Calculated properties

glassy Si$_{33.33}$O$_{66.67}$, Se dopant on a Si site, mean of the individual site values / hybrid DFT (HSE06) (remark: this method missed its lab check; a learned potential made the glass; HSE06 spreads holes too much in silica) / E$_t$ − E$_V$, vertical transition -1 → 0: 3.14 eV / vertical CTL (-1 → 0) depth from the CBM: 4.35 eV